Computed values

Q: What does PET-OMat-S (machine-learned potential) give for La3CuN [P4/mmm]?
A: The cell volume (Z = 1) is 118.0 Å³.

Task: estimate the r2SCAN result for MnGaGe [P4/nmm].
Answer: cell volume (Z = 2) 94.97 Å³

Task: estimate the PBEsol+U result for CaSc$_{2}$ZrO$_{6}$ [R$\bar{3}$].
Answer: cell volume (hexagonal axes) 417.7 Å³ and number of atoms in the cell 30

Task: estimate the r2SCAN result for HfTa2C [Amm2].
Answer: cell volume 126.9 Å³ and number of atoms in the cell 8

Q: What does OFR2 give for Cu13Al2SnS16 [I-42m]?
A: The cell volume (64 atoms) is 1139 Å³ and the volume per atom is 17.79 Å³.

Task: estimate the r2SCAN result for Zn$_{5}$Ga$_{3}$ [P4/mmm].
Answer: cell volume (8 atoms) 123.8 Å³ and volume per atom 15.48 Å³

Q: What does r²SCAN+rVV10 give for ScTiRu [P$\bar{6}$2m]?
A: The cell volume is 158.4 Å³ and the number of formula units Z is 3.

Task: estimate the r²SCAN+D4 result for ordered CdSe$_{0.25}$S$_{0.75}$ [P$\bar{4}$3m].
Answer: cell volume (8 atoms) 207.3 Å³ and volume per atom 25.91 Å³

Task: estimate the PET-OMat-S (machine-learned potential) result for α-Ti [P6$_{3}$/mmc].
Answer: cell volume 34.66 Å³ and number of atoms in the cell 2

Task: estimate the PBE result for ZrOTe [F$\bar{4}$3m].
Answer: cell volume (Z = 4) 259.7 Å³

Task: estimate the r2SCAN result for ZrNbGe [I4/mmm].
Answer: cell volume (12 atoms) 223.6 Å³

Task: estimate the SevenNet-0 (machine-learned potential) result for Y$_{3}$IrCu$_{2}$Al$_{3}$ [P$\bar{6}$2m].
Answer: cell volume (9 atoms) 175.2 Å³

Q: What does PBEsol give for Ti$_{6}$GaAs [P$\bar{6}$m2]?
A: The cell volume (Z = 1) is 124.1 Å³.

Q: What does r²SCAN+rVV10 give for Rb3BN2 [I4/mmm]?
A: The cell volume is 264.6 Å³ and the number of formula units Z is 2.

Q: What does r2SCAN give for Ra2SrRuO6 [Fm-3m]?
A: The cell volume is 642.0 Å³, the number of formula units Z is 4 and the volume per atom is 16.05 Å³.

Task: estimate the r2SCAN result for RbZnAlP$_{2}$ [P3m1].
Answer: cell volume 114.5 Å³ and number of formula units Z 1